[HSE06] rutile tin(IV) oxide (P4_2/mnm), indium–hydrogen complex (In_Sn–H_i): E_b (positive if bound) for p-type limit, E_F = E_v = 0.09 eV, E_b (positive if bound) for E_F = E_v + E_g/2 = 0.63 eV, E_b (positive if bound) for n-type limit, E_F = E_c = 0.63 eV, E_b (positive if bound) for neutral pair from neutral constituents = 2.94 eV
[r²SCAN] Pd7CuAg4 (P-3m1): closest Pd–Cu contact distance = 2.60 Å, shortest Ag–Ag bond length = 2.79 Å, shortest Pd–Pd bond length = 2.79 Å
[r²SCAN with spin–orbit coupling] Ag2Ta4O11 (R-3c), CB electrons: S (300 K, doping 1e+18 cm⁻³) = -415 uV/K, S (300 K, doping 1e+19 cm⁻³) = -224 uV/K, S (300 K, doping 1e+21 cm⁻³) = -67 uV/K
[HSE06] AgZrO(PO4) (C2/c): high-frequency dielectric constant = 3.43, index of refraction (n) = 1.85, double refraction = 0.127, optical reflectivity at photon energies below E_g = 0.089, electronic polarisability = 11.4 Å³ per formula unit
[PBEsol] RuNi (P3m1), (11-20) surface, 7.9 Å film: surface energy γ = 3.1 J/m²
[r²SCAN+rVV10] Mg3Sb2As4 (P-3m1): enthalpy of formation = -0.4 eV/atom
[r²SCAN+U] Gd2CoPo2O6(SO4)2 (P-1): computed E_g = 3.3 eV
[r²SCAN] SiGeCl4 (Pmn2_1), (100) biaxial strain, ε = +1%: computed minimum direct band gap = 2.276 eV
[r²SCAN] Ge2O3(TeO3) (P31m): volume per atom = 11 Å³ per atom
[PBEsol] Si6GeCSn4 (C2): min. optical phonon freq. at Γ (imag. as negative) = 60.70 cm⁻¹
[r²SCAN+rVV10 shifted to the HSE06 gap] C17H19N (P-1): refractive index n for 589 nm light polarised at 36° to the c axis = 1.65, RI at 589 nm (⊥ ac plane) = 1.79, refractive index for 589 nm light polarised at an angle of 37° to the a-axis = 1.85
[MACE-MPA-0 (machine-learned potential)] Ta4GaC2P (P-6m2): volume per atom = 14 Å³ per atom
[HSE06 with spin–orbit coupling] Bi3In3S8 (R-3m): intrinsic σ/τ along the a axis at 300 K = 200 ×10¹⁸ per Ω m s, intrinsic σ/τ along the a axis at 600 K = 200 ×10¹⁸ per Ω m s, intrinsic σ/τ along the a axis at 900 K = 200 ×10¹⁸ per Ω m s, undoped electrical conductivity over relaxation time along the c axis at 300 K = 120 ×10¹⁸ per Ω m s, undoped electrical conductivity over relaxation time along the c axis at 600 K = 120 ×10¹⁸ per Ω m s, undoped electrical conductivity over relaxation time along the c axis at 900 K = 120 ×10¹⁸ per Ω m s
[PET-OMat-S (machine-learned potential)] magnesium boronitride (P4/mmm) (remark: without LO-TO splitting): ω_max(Γ) = 1720 cm⁻¹
[r²SCAN+U+rVV10] langasite-type Sr3Fe3SbSi2O14: K_0 = 104 GPa
[r²SCAN] Hf2SnTe3H6 (Cm): min. optical phonon freq. at Γ (imag. as negative) = 19.49 cm⁻¹